DFT results

Calculations on CaMgS2 (space group R-3m, #166) with r2SCAN meta-GGA yield a magnetic moment of 0.00 μB per formula unit.

With r2SCAN meta-GGA, we obtain for SmAg3Se3 (space group R-3) (remark: 4f moments left out) a total magnetic moment of 0.00 μB/formula unit.

With r2SCAN meta-GGA, we obtain for BeUN2 (space group P4/mmm) a total magnetic moment per formula unit of 0.00 μ_B.

Calculations on Ba3La7Cr7Ti3O30 (space group P1, #1) with r²SCAN+U (remark: the magnetic order is undecided) yield a total spin moment of 3.0 μB per formula unit.